* marcasite-type RuAs2: MACE-MPA-0 (machine-learned potential) unit cell volume (6 atoms) 102.6 Å³, volume per atom 17.10 Å³
* Cs3PbCu4(SO4)8 [P1]: r2SCAN+U unit-cell volume 700.8 Å³, number of atoms in the cell 48